First-principles data

r2SCAN + SOC run on KTlTcCl6 (P-31c) finished: orbital moment of Cl for c-axis magnetisation = 0.003 Bohr magnetons, orbital magnetic moment of chlorine with spins along [1 −1 0] = 0.003 Bohr magnetons